Simulation summary

We ran r2SCAN on Pb2CdTeO6 (C2/c) and found that its 46 component of the elastic stiffness tensor in Voigt notation is -7.1 GPa.

When PdNTe (No. 14) is calculated with r2SCAN+rVV10, the 11 component of the elastic stiffness tensor in Voigt notation is 15.9 GPa, the 12 component of the elastic stiffness tensor in Voigt notation is 6.7 GPa, the 13 component of the elastic stiffness tensor in Voigt notation is 8.0 GPa, the 22 component of the elastic stiffness tensor in Voigt notation is 73.3 GPa, the 23 component of the elastic stiffness tensor in Voigt notation is 51.0 GPa and the 33 component of the elastic stiffness tensor in Voigt notation is 50.4 GPa.

When Nb2O2F3 (C2/c) is calculated with r2SCAN, the 11 component of the elastic stiffness tensor in Voigt notation is 231 GPa, the 12 component of the elastic stiffness tensor in Voigt notation is 57.6 GPa, the 13 component of the elastic stiffness tensor in Voigt notation is 56.0 GPa, the 22 component of the elastic stiffness tensor in Voigt notation is 176 GPa, the 23 component of the elastic stiffness tensor in Voigt notation is 97.5 GPa and the 33 component of the elastic stiffness tensor in Voigt notation is 166 GPa.

We ran r2SCAN on NaHSeO4 (No. 14) and found that its 46 component of the elastic stiffness tensor in Voigt notation is 1.7 GPa.

We ran r2SCAN+rVV10 on SrBiSb (P21/m) and found that its 11 component of the elastic stiffness tensor in Voigt notation is 53.8 GPa, its 12 component of the elastic stiffness tensor in Voigt notation is 29.0 GPa, its 13 component of the elastic stiffness tensor in Voigt notation is 17.3 GPa, its 22 component of the elastic stiffness tensor in Voigt notation is 71.2 GPa, its 23 component of the elastic stiffness tensor in Voigt notation is 28.1 GPa and its 33 component of the elastic stiffness tensor in Voigt notation is 49.5 GPa.

We ran r2SCAN on Pd12Cu3Au (No. 123) and found that its 11 component of the elastic stiffness tensor in Voigt notation is 218 GPa, its 12 component of the elastic stiffness tensor in Voigt notation is 159 GPa, its 13 component of the elastic stiffness tensor in Voigt notation is 160 GPa, its 33 component of the elastic stiffness tensor in Voigt notation is 216 GPa, its 44 component of the elastic stiffness tensor in Voigt notation is 72.2 GPa and its 66 component of the elastic stiffness tensor in Voigt notation is 73.7 GPa.

We ran r2SCAN on TbMn6Sn6 (P6/mmm) and found that its 11 component of the elastic stiffness tensor in Voigt notation is 114 GPa, its 12 component of the elastic stiffness tensor in Voigt notation is 23.7 GPa, its 13 component of the elastic stiffness tensor in Voigt notation is 29.0 GPa, its 33 component of the elastic stiffness tensor in Voigt notation is 151 GPa and its 44 component of the elastic stiffness tensor in Voigt notation is 49.3 GPa.

We ran r2SCAN+rVV10 on C18H28MnN6O2S2 (No. 2) and found that its 11 component of the elastic stiffness tensor in Voigt notation is 16.9 GPa, its 12 component of the elastic stiffness tensor in Voigt notation is 6.1 GPa, its 13 component of the elastic stiffness tensor in Voigt notation is 6.0 GPa, its 22 component of the elastic stiffness tensor in Voigt notation is 25.2 GPa, its 23 component of the elastic stiffness tensor in Voigt notation is 14.6 GPa and its 33 component of the elastic stiffness tensor in Voigt notation is 27.2 GPa.

We ran r2SCAN on Y3Zn2Ga4 (C2/m) and found that its 44 component of the elastic stiffness tensor in Voigt notation is 68.9 GPa, its 55 component of the elastic stiffness tensor in Voigt notation is 39.6 GPa, its 66 component of the elastic stiffness tensor in Voigt notation is 72.7 GPa, its 15 component of the elastic stiffness tensor in Voigt notation is -22.2 GPa, its 25 component of the elastic stiffness tensor in Voigt notation is 8.9 GPa and its 35 component of the elastic stiffness tensor in Voigt notation is -24.7 GPa.

When Pt5SnSi (No. 123) is calculated with r2SCAN, the 11 component of the elastic stiffness tensor in Voigt notation is 309 GPa, the 12 component of the elastic stiffness tensor in Voigt notation is 212 GPa, the 13 component of the elastic stiffness tensor in Voigt notation is 163 GPa, the 33 component of the elastic stiffness tensor in Voigt notation is 325 GPa, the 44 component of the elastic stiffness tensor in Voigt notation is 68.9 GPa and the 66 component of the elastic stiffness tensor in Voigt notation is 127 GPa.

We ran r2SCAN+U on SrFe(PO4)2 (No. 2) and found that its 24 component of the elastic stiffness tensor in Voigt notation is -16.3 GPa, its 25 component of the elastic stiffness tensor in Voigt notation is 12.0 GPa, its 26 component of the elastic stiffness tensor in Voigt notation is 0.9 GPa, its 34 component of the elastic stiffness tensor in Voigt notation is -5.4 GPa, its 35 component of the elastic stiffness tensor in Voigt notation is 7.3 GPa and its 36 component of the elastic stiffness tensor in Voigt notation is -0.7 GPa.

We ran r2SCAN on AlTa3N4 (No. 221) (remark: elastically unstable) and found that its 11 component of the elastic stiffness tensor in Voigt notation is 606 GPa, its 12 component of the elastic stiffness tensor in Voigt notation is 167 GPa and its 44 component of the elastic stiffness tensor in Voigt notation is -6.0 GPa.

We ran r2SCAN on Ca4Mg3Cu2 (No. 12) and found that its 11 component of the elastic stiffness tensor in Voigt notation is 43.1 GPa, its 12 component of the elastic stiffness tensor in Voigt notation is 27.1 GPa, its 13 component of the elastic stiffness tensor in Voigt notation is 21.1 GPa, its 22 component of the elastic stiffness tensor in Voigt notation is 45.2 GPa, its 23 component of the elastic stiffness tensor in Voigt notation is 14.9 GPa and its 33 component of the elastic stiffness tensor in Voigt notation is 45.7 GPa.

We ran r2SCAN on Sr3AlSi3 (C2/m) and found that its 44 component of the elastic stiffness tensor in Voigt notation is 38.7 GPa, its 55 component of the elastic stiffness tensor in Voigt notation is 32.5 GPa, its 66 component of the elastic stiffness tensor in Voigt notation is 26.0 GPa, its 15 component of the elastic stiffness tensor in Voigt notation is -0.6 GPa, its 25 component of the elastic stiffness tensor in Voigt notation is 3.0 GPa and its 35 component of the elastic stiffness tensor in Voigt notation is -2.3 GPa.

We ran r2SCAN on RuP3 (No. 2) and found that its 44 component of the elastic stiffness tensor in Voigt notation is 136 GPa, its 55 component of the elastic stiffness tensor in Voigt notation is 112 GPa, its 66 component of the elastic stiffness tensor in Voigt notation is 130 GPa, its 14 component of the elastic stiffness tensor in Voigt notation is 5.3 GPa, its 15 component of the elastic stiffness tensor in Voigt notation is -17.7 GPa and its 16 component of the elastic stiffness tensor in Voigt notation is -24.7 GPa.

We ran r2SCAN on Sr3AgAu3 (No. 12) and found that its 11 component of the elastic stiffness tensor in Voigt notation is 65.6 GPa, its 12 component of the elastic stiffness tensor in Voigt notation is 38.7 GPa, its 13 component of the elastic stiffness tensor in Voigt notation is 35.9 GPa, its 22 component of the elastic stiffness tensor in Voigt notation is 66.4 GPa, its 23 component of the elastic stiffness tensor in Voigt notation is 37.1 GPa and its 33 component of the elastic stiffness tensor in Voigt notation is 63.5 GPa.

We ran r2SCAN+U on CaNiP2O7 (P21/c) and found that its 44 component of the elastic stiffness tensor in Voigt notation is 54.2 GPa, its 55 component of the elastic stiffness tensor in Voigt notation is 60.0 GPa, its 66 component of the elastic stiffness tensor in Voigt notation is 72.2 GPa, its 15 component of the elastic stiffness tensor in Voigt notation is 13.5 GPa, its 25 component of the elastic stiffness tensor in Voigt notation is -22.3 GPa and its 35 component of the elastic stiffness tensor in Voigt notation is 23.1 GPa.

When beta-K2Hg3Ge2S8 is calculated with r2SCAN+rVV10 and r2SCAN, the 46 component of the elastic stiffness tensor in Voigt notation is 0.1 GPa.

We ran r2SCAN on Sc8Ag2Sn (No. 12) and found that its 44 component of the elastic stiffness tensor in Voigt notation is 40.2 GPa, its 55 component of the elastic stiffness tensor in Voigt notation is 25.6 GPa, its 66 component of the elastic stiffness tensor in Voigt notation is 43.4 GPa, its 15 component of the elastic stiffness tensor in Voigt notation is -11.2 GPa, its 25 component of the elastic stiffness tensor in Voigt notation is 7.4 GPa and its 35 component of the elastic stiffness tensor in Voigt notation is 4.5 GPa.

When NiPS (P21/c) is calculated with r2SCAN, the 46 component of the elastic stiffness tensor in Voigt notation is -13.0 GPa.

We ran r2SCAN+rVV10 on C14H21NO (No. 4) and found that its 44 component of the elastic stiffness tensor in Voigt notation is 9.3 GPa, its 55 component of the elastic stiffness tensor in Voigt notation is 3.7 GPa, its 66 component of the elastic stiffness tensor in Voigt notation is 9.6 GPa, its 15 component of the elastic stiffness tensor in Voigt notation is 1.0 GPa, its 25 component of the elastic stiffness tensor in Voigt notation is -2.1 GPa and its 35 component of the elastic stiffness tensor in Voigt notation is -0.4 GPa.

We ran r2SCAN on La3Ge5 (No. 43) and found that its 11 component of the elastic stiffness tensor in Voigt notation is 134 GPa, its 12 component of the elastic stiffness tensor in Voigt notation is 29.0 GPa, its 13 component of the elastic stiffness tensor in Voigt notation is 40.5 GPa, its 22 component of the elastic stiffness tensor in Voigt notation is 133 GPa, its 23 component of the elastic stiffness tensor in Voigt notation is 44.8 GPa and its 33 component of the elastic stiffness tensor in Voigt notation is 128 GPa.

We ran r2SCAN+rVV10 on La4AgTe2Se (P2/m) and found that its 44 component of the elastic stiffness tensor in Voigt notation is 39.6 GPa, its 55 component of the elastic stiffness tensor in Voigt notation is 38.6 GPa, its 66 component of the elastic stiffness tensor in Voigt notation is 26.9 GPa, its 15 component of the elastic stiffness tensor in Voigt notation is -18.0 GPa and its 25 component of the elastic stiffness tensor in Voigt notation is 20.2 GPa.

When TiV2O6 (Cm) is calculated with r2SCAN+U and HSE06, the 11 component of the elastic stiffness tensor in Voigt notation is 208 GPa, the 12 component of the elastic stiffness tensor in Voigt notation is 90.5 GPa, the 13 component of the elastic stiffness tensor in Voigt notation is 99.5 GPa, the 22 component of the elastic stiffness tensor in Voigt notation is 357 GPa, the 23 component of the elastic stiffness tensor in Voigt notation is 108 GPa and the 33 component of the elastic stiffness tensor in Voigt notation is 308 GPa.

When Bi6Ti3TeO18 (No. 1) is calculated with r2SCAN, the 45 component of the elastic stiffness tensor in Voigt notation is 1.5 GPa, the 46 component of the elastic stiffness tensor in Voigt notation is 3.6 GPa and the 56 component of the elastic stiffness tensor in Voigt notation is 3.5 GPa.

We ran r2SCAN on Mg2InN (No. 63) (remark: elastically unstable) and found that its 11 component of the elastic stiffness tensor in Voigt notation is 190 GPa, its 12 component of the elastic stiffness tensor in Voigt notation is 13.4 GPa, its 13 component of the elastic stiffness tensor in Voigt notation is 37.6 GPa, its 22 component of the elastic stiffness tensor in Voigt notation is 81.5 GPa, its 23 component of the elastic stiffness tensor in Voigt notation is 60.5 GPa and its 33 component of the elastic stiffness tensor in Voigt notation is 120 GPa.

We ran r2SCAN on MoMn2P12 (No. 15) and found that its 46 component of the elastic stiffness tensor in Voigt notation is 13.9 GPa.

We ran r2SCAN on TaW4 (No. 87) and found that its 16 component of the elastic stiffness tensor in Voigt notation is -12.7 GPa.

When TiMo5 (No. 65) is calculated with r2SCAN, the 44 component of the elastic stiffness tensor in Voigt notation is 84.9 GPa, the 55 component of the elastic stiffness tensor in Voigt notation is 76.6 GPa and the 66 component of the elastic stiffness tensor in Voigt notation is 138 GPa.

When AuAs2Te (P2/m) is calculated with r2SCAN, the 44 component of the elastic stiffness tensor in Voigt notation is 31.9 GPa, the 55 component of the elastic stiffness tensor in Voigt notation is 40.9 GPa, the 66 component of the elastic stiffness tensor in Voigt notation is 53.5 GPa, the 15 component of the elastic stiffness tensor in Voigt notation is -11.1 GPa, the 25 component of the elastic stiffness tensor in Voigt notation is -29.7 GPa and the 35 component of the elastic stiffness tensor in Voigt notation is -1.6 GPa.

When In2Te5(II) is calculated with r2SCAN+rVV10, the 44 component of the elastic stiffness tensor in Voigt notation is 10.6 GPa, the 55 component of the elastic stiffness tensor in Voigt notation is 9.5 GPa, the 66 component of the elastic stiffness tensor in Voigt notation is 12.8 GPa, the 15 component of the elastic stiffness tensor in Voigt notation is 1.2 GPa, the 25 component of the elastic stiffness tensor in Voigt notation is -0.2 GPa and the 35 component of the elastic stiffness tensor in Voigt notation is 0.0 GPa.

When PtAsTe4 (C2/m) is calculated with r2SCAN+rVV10, the 44 component of the elastic stiffness tensor in Voigt notation is 41.9 GPa, the 55 component of the elastic stiffness tensor in Voigt notation is 26.5 GPa, the 66 component of the elastic stiffness tensor in Voigt notation is 12.6 GPa, the 15 component of the elastic stiffness tensor in Voigt notation is -23.1 GPa, the 25 component of the elastic stiffness tensor in Voigt notation is 14.0 GPa and the 35 component of the elastic stiffness tensor in Voigt notation is -3.8 GPa.